Task: estimate the HSE06 result for a C-on-Al substitution adjacent to a Ti-on-Al substitution in α-Al2O3 (R-3c, no. 167) (remark: C_Al–Ti_Al(0) has rearranged away from the named sites).
Answer: binding energy E_b (positive if bound) for E_F = E_v + E_g/2 0.61 eV and binding energy E_b (positive if bound) for neutral pair from neutral constituents 1.32 eV